DFT results

When AlHfY (space group No. 129) is calculated with r²SCAN, the volume is 24.6 Å³/atom.

When O$_4$Sr$_2$Zr (space group No. 55) is calculated with r²SCAN, the strongest infrared line is 219 cm-1, the strongest infrared line's intensity is 1616 km/mol, the total infrared intensity is 5895 km/mol and the highest polar longitudinal frequency is 629 cm-1.

When ordered Mg$_{0.75}$Hg$_{0.25}$ (space group No. 194) is calculated with r²SCAN, the resistivity times mean free path along worst axis is 27.6 ×10⁻¹⁶ Ω m².

When Mo$_4$Ta$_3$W (space group No. 123) is calculated with r²SCAN, the interband ε2 (0.5 eV) is 42, the interband ε2 (0.75 eV) is 31, the interband ε2 (1 eV) is 29, the interband ε2 (1.25 eV) is 32, the interband ε2 (1.5 eV) is 28 and the interband ε2 (2 eV) is 18.